Computed values

According to r²SCAN+rVV10 shifted to the HSE06 gap, KSb2Se4 (P-1) has a computed absorption onset energy minus bandgap of 0.40 eV, a threshold energy for direct absorption of 10 per micrometer of 2.19 eV, a direct-transition absorption coefficient α(589 nm) of 6.1 per μm and an ideal PCE at 0.5 μm absorber thickness (direct transitions only) of 17.2 %.

At the r²SCAN shifted to the HSE06 gap level, ZrCdLi2Se4 (P2/m) shows a computed absorption onset energy minus bandgap of 0.25 eV, a threshold energy for direct absorption of 10 per micrometer of 2.35 eV, a direct-transition absorption coefficient α(589 nm) of 3.5 per μm and an ideal PCE at 0.5 μm absorber thickness (direct transitions only) of 25.7 %.

According to r²SCAN+rVV10 shifted to the HSE06 gap, K4Ta2S11 (P-1) has a computed absorption onset energy minus bandgap of 0.10 eV, a threshold energy for direct absorption of 10 per micrometer of 3.18 eV, a direct-transition absorption coefficient α(589 nm) of 0.00 per μm and an ideal PCE at 0.5 μm absorber thickness (direct transitions only) of 8.4 %.

At the r²SCAN+rVV10 shifted to the HSE06 gap level, ordered CuGaTe1.5Se0.5 (C2) shows a computed absorption onset energy minus bandgap of 0.08 eV, a threshold energy for direct absorption of 10 per micrometer of 2.23 eV, a direct-transition absorption coefficient α(589 nm) of 7.2 per μm and an ideal PCE at 0.5 μm absorber thickness (direct transitions only) of 30.7 %.

According to r²SCAN+rVV10 shifted to the HSE06 gap, CdMg2Sb2 (P3m1) has a computed absorption onset energy minus bandgap of 1.20 eV, a threshold energy for direct absorption of 10 per micrometer of 1.57 eV, a direct-transition absorption coefficient α(589 nm) of 22 per μm and an ideal PCE at 0.5 μm absorber thickness (direct transitions only) of 0.3 %.

According to r²SCAN+U shifted to the HSE06 gap, Fe4OF7 (P21) has a computed absorption onset energy minus bandgap of 0.49 eV, a threshold energy for direct absorption of 10 per micrometer of 3.05 eV, a direct-transition absorption coefficient α(589 nm) of 0.019 per μm and an ideal PCE at 0.5 μm absorber thickness (direct transitions only) of 5.1 %.

At the r²SCAN+rVV10 shifted to the HSE06 gap level, C40H26K2O8 (C2/c) shows a computed absorption onset energy minus bandgap of 0.01 eV, a threshold energy for direct absorption of 10 per micrometer of 3.36 eV, a direct-transition absorption coefficient α(589 nm) of 0.00 per μm and an ideal PCE at 0.5 μm absorber thickness (direct transitions only) of 1.8 %.

According to r²SCAN shifted to the HSE06 gap, TiAg2O3 (C2/c) has a computed absorption onset energy minus bandgap of 0.46 eV, a threshold energy for direct absorption of 10 per micrometer of 3.64 eV, a direct-transition absorption coefficient α(589 nm) of 0.00 per μm and an ideal PCE at 0.5 μm absorber thickness (direct transitions only) of 4.7 %.